Computed values

| crystal | symmetry | functional | result |
|---|---|---|---|
| trigonal CaYLi2Ga2 | P-3m1, no. 164 | PET-OMat-S (machine-learned potential) | cell volume V 136.1 Å³; number of atoms in the cell 6 |
| hexagonal DyHBr2 | P63/mmc, no. 194 | LDA+U | cell volume V (Z = 2) 164.7 Å³ |
| Ni12Pt3Cu | P4/mmm | DFT-r2SCAN | cell volume V 185.4 Å³; number of formula units Z 1; volume per atom 11.59 Å³ |
| rhombohedral Zr2Mn2Rh6Ga3Sn | R3m, no. 160 | DFT-r2SCAN | cell volume V (hexagonal axes, 42 atoms) 645.1 Å³ |
| orthorhombic Pt5Al3 | Pbam, no. 55 | DFT-r2SCAN | cell volume V 232.5 Å³; number of atoms in the cell 16 |
| Ba2Zn2In | C2/c | DFT-HSE06 | cell volume V (20 atoms) 637.1 Å³ |
| tetragonal TbMg6Ru | P4/mmm, no. 123 | DFT-r2SCAN | cell volume V (Z = 2) 345.8 Å³ |
| double perovskite Sr2AlTaO6 | Fm-3m | DFT-r2SCAN | cell volume V 473.5 Å³; number of atoms in the cell 40 |
| hexagonal Mg4PtPdGe2 | P-6m2, no. 187 | DFT-r2SCAN | cell volume V (Z = 1) 141.7 Å³ |
| monoclinic Ir3Te5Se | Cm, no. 8 | PET-OMat-S (machine-learned potential) | cell volume V 430.0 Å³; number of atoms in the cell 18; volume per atom 23.89 Å³ |
| orthorhombic CoRhPt2Cu2 | Pmm2, no. 25 | PET-OMat-S (machine-learned potential) | cell volume V 81.06 Å³; number of formula units Z 1; volume per atom 13.51 Å³ |
| cubic Rb2NbCl6 | Fm-3m, no. 225 | DFT-PBEsol | cell volume V 980.0 Å³; number of atoms in the cell 36 |
| tetragonal GeSe2 | P41212, no. 92 | DFT-r2SCAN | cell volume V 334.8 Å³; number of atoms in the cell 12 |
| cubic TaNbV4 | F-43m, no. 216 | rev-vdW-DF2 | cell volume V 357.9 Å³; number of formula units Z 4 |
| U3Os2NiAl3 | P-62m | DFT-PBEsol | cell volume V 157.9 Å³; number of atoms in the cell 9 |
| GaAsBr | P63/mmc | r2SCAN+rVV10 | cell volume V (12 atoms) 326.0 Å³; volume per atom 27.17 Å³ |